DFT results

Crystal; Space group; Theory; Result
Pd2Cu9Zn5Sb2; P4mm; r2SCAN meta-GGA; net spin moment 0.00 μB per atom
Sc2MnAlBi; P4/nmm; r2SCAN+rVV10; "ρ 5.73 g/cm^3; signed distance to the hull of all other phases (positive above) 113 meV per atom; cohesive energy Ec 4.11 eV per atom; N(EF) 0.34 per eV per atom"